{"compound": "brownmillerite Al₂Ca₂O₅", "method": "G0W0@r2SCAN", "calculated least direct gap by G0W0 with spin-orbit coupling [eV]": 6.40, "calculated excess of the least direct gap over the band gap by G0W0 with spin-orbit coupling [eV]": 0.00}
{"compound": "CuAu-ordered Ga₂AsP", "method": "G0W0@r2SCAN (with r2SCAN's spin-orbit coupling added)", "calculated least direct gap by G0W0 with spin-orbit coupling [eV]": 2.01, "calculated excess of the least direct gap over the band gap by G0W0 with spin-orbit coupling [eV]": 0.04}